Simulation summary

orthorhombic GaSm3O6 [Cmc2_1, no. 36] | r2SCAN meta-GGA | largest coupling of a longitudinal thickness vibration 0.2 % | largest longitudinal piezoelectric strain coefficient 2.6 pC/N | largest longitudinal piezoelectric stress coefficient 0.25 C/m² | largest transverse coefficient e31,f of a clamped film 0.38 C/m² | largest longitudinal piezoelectric voltage coefficient 20.8 mV m/N | largest harvesting figure e31,f²/ε 1.2 GPa